Lu2MoN6W (space group Pc) | r2SCAN+rVV10 | conventional cell volume 232.0 Å³ | number of formula units Z 2
As4In7Sb3 (space group R3m) | PBEsol | conventional cell volume (hexagonal axes) 1298 Å³ | number of atoms in the cell 42